First-principles data

tetragonal B2NP [P-4m2], biaxial ε_∥ = -1.2%, (110) plane
functional: PBEsol
energy relative to the unstrained cell: 4.354 meV/atom
mean in-plane stress, positive in tension: -6.828 GPa

trigonal GeSb4Se7 [P-3m1], uniaxially strained by +1.5% along [1-100], zero transverse strain
functional: rev-vdW-DF2
energy relative to the unstrained cell: 1.633 meV/atom
uniaxial stress, positive in tension: 1.338 GPa

trigonal Mg2Cd2SSe3 [P3m1], biaxial ε_∥ = +2%, (11-20) plane
functional: PBEsol
energy relative to the unstrained cell: 4.664 meV/atom
mean in-plane stress, positive in tension: 1.452 GPa

NaGeSb [P63mc], +1% biaxial strain in the (0001) plane
functional: r2SCAN
energy relative to the unstrained cell: 1.407 meV/atom
mean in-plane stress, positive in tension: 0.799 GPa

Pd8AuGe2 [C2/m], -1.5% biaxial strain in the (001) plane
functional: MACE-MPA-0 (machine-learned potential)
energy relative to the unstrained cell: 3.606 meV/atom
mean in-plane stress, positive in tension: -2.426 GPa

Ti3Co2Cu [P4/mmm], -3% biaxial strain in the (001) plane
functional: PET-OMat-S (machine-learned potential)
energy relative to the unstrained cell: 8.760 meV/atom
mean in-plane stress, positive in tension: -3.073 GPa

TiMn4Al [F-43m], -1.5% biaxial strain in the (111) plane
functional: CHGNet 0.3.0 (machine-learned potential)
energy relative to the unstrained cell: 4.751 meV/atom
mean in-plane stress, positive in tension: -3.800 GPa

α-lead(II) oxide [P4/nmm], +3% strain applied along the [001] axis
functional: LDA
energy relative to the unstrained cell: 0.915 meV/atom
uniaxial stress, positive in tension: 0.490 GPa

monoclinic ordered Zr0.5Ti0.5Se2 [P2/m], biaxial ε_∥ = +3%, (100) plane
functional: HSE06+D3(BJ)
energy relative to the unstrained cell: 18.10 meV/atom
mean in-plane stress, positive in tension: 4.183 GPa

monoclinic HfZrTiS6 [Cm], uniaxially strained by +2.4% along [010], zero transverse strain
functional: PET-OMAD-S+D3(BJ) (machine-learned potential)
energy relative to the unstrained cell: 4.756 meV/atom
uniaxial stress, positive in tension: 3.214 GPa

orthorhombic TiRuSi [Pnma], +1% strain applied along the [010] axis
functional: PBEsol
energy relative to the unstrained cell: 0.526 meV/atom
uniaxial stress, positive in tension: 1.201 GPa

wurtzite gallium arsenide [P6_3mc], biaxial ε_∥ = +1.5%, (11-20) plane
functional: PBEsol
energy relative to the unstrained cell: 4.706 meV/atom
mean in-plane stress, positive in tension: 2.178 GPa

Ga3AlN4 [I-42m], -3% uniaxial strain along [001]
functional: GFN1-xTB (tight binding)
energy relative to the unstrained cell: 3.537 meV/atom
uniaxial stress, positive in tension: -2.904 GPa

LiBiS2 [R-3m], +1.5% biaxial strain in the (0001) plane, other dimensions held
functional: LDA
energy relative to the unstrained cell: 3.447 meV/atom
mean in-plane stress, positive in tension: 1.957 GPa

1:2 ordered perovskite barium calcium tantalate, [1-100], [11-20] shear strain component = +3%
functional: CHGNet 0.3.0 (machine-learned potential)
energy relative to the unstrained cell: 2.250 meV/atom
shear stress: 1.597 GPa

In5GaN2As4 [Cm], -1% biaxial strain in the (010) plane
functional: r2SCAN
energy relative to the unstrained cell: 1.733 meV/atom
mean in-plane stress, positive in tension: -1.208 GPa

rhombohedral KBe2BO3F2 [R32], biaxial ε_∥ = -0.75%, (10-10) plane
functional: r2SCAN
energy relative to the unstrained cell: 0.563 meV/atom
mean in-plane stress, positive in tension: -1.045 GPa

monoclinic BeZn3Se4 [Pm], biaxial ε_∥ = +2.4%, (010) plane
functional: SevenNet-l3i5 (machine-learned potential)
energy relative to the unstrained cell: 8.574 meV/atom
mean in-plane stress, positive in tension: 2.562 GPa

rhombohedral Sc5CuSe6S2 [R3m], biaxial ε_∥ = -1%, (0001) plane
functional: CHGNet 0.3.0+D3(BJ) (machine-learned potential)
energy relative to the unstrained cell: 0.718 meV/atom
mean in-plane stress, positive in tension: -0.548 GPa

rhombohedral Au2SnSb2 [R-3m], biaxial ε_∥ = +3%, (0001) plane
functional: MACE-MPA-0 (machine-learned potential)
energy relative to the unstrained cell: 5.455 meV/atom
mean in-plane stress, positive in tension: 1.197 GPa

tetragonal ScPb2TaO6 [P4/mbm], -3% strain applied along the [100] axis
functional: SevenNet-0 (machine-learned potential)
energy relative to the unstrained cell: 7.126 meV/atom
uniaxial stress, positive in tension: -5.553 GPa

rhombohedral Be2Zn3Se4Te [R3m], biaxial ε_∥ = -1%, (11-20) plane
functional: r²SCAN+D4
energy relative to the unstrained cell: 1.862 meV/atom
mean in-plane stress, positive in tension: -1.407 GPa

2H delafossite silver aluminate, [11-20], [0001] shear strain component = +3.38%
functional: PET-OMat-S (machine-learned potential)
energy relative to the unstrained cell: 0.915 meV/atom
shear stress: 0.779 GPa

orthorhombic Nb2MoIr3Co6 [Pmmm], biaxial ε_∥ = -1.2%, (001) plane
functional: r2SCAN
remark: doubtful
energy relative to the unstrained cell: 4.179 meV/atom
mean in-plane stress, positive in tension: -4.555 GPa